First-principles data

TiAl4 (R-3m) was studied in r2SCAN+SOC, where its volume of the unit cell (hexagonal axes, 15 atoms) equals 245.5 Å³ and its volume per atom equals 16.37 Å³.

LaAg5 (F-43m) was studied in mBEEF, where its volume of the unit cell equals 492.5 Å³ and its number of formula units Z equals 4.

BeZnTe2 (Pmc21) was studied in PET-MAD-S 1.6 (machine-learned potential), where its volume of the unit cell equals 204.6 Å³ and its number of atoms in the cell equals 8.

Cd2HgS2Te (P3m1) was studied in PET-OMAD-S (machine-learned potential), where its volume of the unit cell equals 167.0 Å³ and its number of atoms in the cell equals 6.

TiPdZn2 (F-43m) was studied in DFT-r2SCAN, where its volume of the unit cell (Z = 4) equals 231.7 Å³.

Within MACE-MPA-0 (machine-learned potential), Li3Fe3PdO8 (R-3m) is found to have a volume of the unit cell (hexagonal axes, 45 atoms) of 473.4 Å³ and a volume per atom of 10.52 Å³.

Within DFT-r2SCAN, TiMoN (Imma) is found to have a volume of the unit cell of 143.8 Å³ and a number of atoms in the cell of 12.

TaNbCN (P3m1) was studied in DFT (LDA), where its volume of the unit cell equals 43.14 Å³ and its number of atoms in the cell equals 4.